Compound; Space group; Case; Method; Surface ionization energy [eV]
LaCO; C2/m; (010) surface, ending in LaCO over LaCO, from the bulk band edges; DFT-r2SCAN; 5.04
RbYMnWO6; P21; (001) surface; r²SCAN+U+rVV10; 2.26
Sr6Bi2AsP; P21/c; (010) surface, top layer 2 Sr, then Bi, from the bulk band edges; r²SCAN+rVV10; 2.57
C12H10MgO5S; C2/c; (010) surface, top layer 2 H, then C2H2, from the bulk band edges; r²SCAN+rVV10; 4.85
CuMgZnF6; P42nm; (100) surface, ending in 3 F over CuMgZn, from the bulk band edges; DFT-HSE06; 9.30
Ca2NiRuO6; C2/m; (001) surface, ending in O over Ca, from the bulk band edges; DFT-HSE06; 5.49
AgHg2InS4; I-42m; (110) surface, top layer AgInS2, then Hg2S2, from the bulk band edges; r²SCAN+rVV10; 5.66
V2O3; Iba2; (111) surface, ending in 3 O over 2 O, from the bulk band edges; r²SCAN+U; 4.78
Al2Ge2O7; P21/c; (010) surface, top layer 2 O, then Al, from the bulk band edges; DFT-HSE06; 9.13
Cu2Al2Te3S; C2; (11-1) surface, top layer Al, then Te, from the bulk band edges; DFT-HSE06; 5.54
LaYS3; P21/m; (001) surface, top layer S, then Y, from the bulk band edges; DFT-HSE06; 5.58
ordered Mg0.75Zn0.25O; Cm; (10-1) surface, top layer MgZnO2, then Mg2O2, from the bulk band edges; DFT-HSE06; 6.99